DFT results

According to DFT-r2SCAN, the (100) face of Ca2NiZn [P21/m] (outermost layer Zn, subsurface Ca) has an average surface stress (fxx + fyy)/2 (positive in tension) of 0.6 N/m. At the DFT-r2SCAN level, LaRh6In5 [Cmmm] shows an imaginary part of the interband dielectric function at 0.5 eV of 38, an imaginary part of the interband dielectric function at 0.75 eV of 32, an imaginary part of the interband dielectric function at 1 eV of 31, an imaginary part of the interband dielectric function at 1.25 eV of 26, an imaginary part of the interband dielectric function at 1.5 eV of 22 and an imaginary part of the interband dielectric function at 2 eV of 20. According to DFT-r2SCAN, La3HfP4 [Cmmm] has an average Bader volume per La atom of 21.8 Å3, an average Bader volume per Hf atom of 15.0 Å3 and an average Bader volume per P atom of 29.6 Å3. At the DFT-r2SCAN level, La3Ir2 [R-3] shows a lightness in the CIE L*a*b* color space of 79, an a* coordinate in CIELAB color space of -2, a CIE b* of 1 and a C* (CIELAB color) of 2. At the r2SCAN+rVV10 level, TaS2(0001) [P63/mmc] grown on MoSe2(0001) [P63/mmc] (remark: this method failed a lab check: work of separation) shows a work of separation W_sep of 0.401 J/m². At the DFT-r2SCAN level, the (100) face of CaPt2Si2 [P4/nmm] (outermost layer CaPt2Si2, subsurface CaPt2Si2) shows a surface relaxation Δz of the outer Ca atoms (relative to the slab center, outward positive) of -0.03 angstrom and a surface relaxation Δz of the outer Si atoms (relative to the slab center, outward positive) of 0.05 angstrom. According to DFT-r2SCAN, Ca2Pd4InSi3 [P-4m2] has a density of states at the Fermi level of 0.46 per eV per atom. At the r2SCAN+U level, MgNi2O4 [I41/a] shows a saturation magnetic polarisation Js of 0.34 T.